B6 Ba1 (space group Pm-3m) by hybrid DFT (HSE06) → conventional cell volume 77.07 Å³, number of formula units Z 1
YNiSi2 (space group Cmcm) by DFT-PBEsol → conventional cell volume 253.4 Å³, number of atoms in the cell 16
Al1 S4 Tl1 Zn1 (space group I-4) by DFT (r2SCAN) → conventional cell volume 319.8 Å³, number of atoms in the cell 14
BaCo2O3 (space group P2/m) by hybrid DFT (HSE06) → conventional cell volume (Z = 1) 88.12 Å³, volume per atom 14.69 Å³
Al3 Ga1 Mg2 O8 (space group C2/m) by DFT-PBE → conventional cell volume (28 atoms) 274.6 Å³
Al1 Lu2 Pt2 (space group C2/m) by DFT-PBEsol → conventional cell volume 194.0 Å³, number of atoms in the cell 10
Cs3 Li2 P2 Rb1 (space group Pm) by PET-OMAD-S (machine-learned potential) → conventional cell volume 263.6 Å³, number of formula units Z 1, volume per atom 32.95 Å³
W2VSe6 (space group Cm) by r²SCAN+D3(BJ) → conventional cell volume (Z = 2) 363.5 Å³
Al2 As7 Sc5 (space group C2/m) by DFT-PBE → conventional cell volume 568.5 Å³, number of formula units Z 2, volume per atom 20.30 Å³
Au12 Ti1 (space group Im-3) by DFT (r2SCAN) → conventional cell volume (Z = 2) 462.8 Å³
KMg2FeAlSi3O12 (space group P1) by DFT (r2SCAN) → conventional cell volume (20 atoms) 242.2 Å³
Ge1 O6 Si2 (space group C2) by r²SCAN+rVV10 → conventional cell volume (Z = 2) 226.2 Å³